Calculated properties

monoclinic silver pyrosilicate (P2/c, #13) / DFT (r2SCAN) / dE_g/dP: -10.6 meV/GPa / computed band gap volume deformation potential: 0.87 eV / bulk modulus: 81.7 GPa
monoclinic Ca2MnNb2O8 (C2/c, #15) / r2SCAN+U / dE_g/dP: -43.8 meV/GPa / computed band gap volume deformation potential: 4.99 eV / computed logarithmic volume derivative of the minimum direct bandgap: 5.08 eV / normalized volume derivative of the magnetic moment, (V/M)(dM/dV): 0.12 / bulk modulus: 114 GPa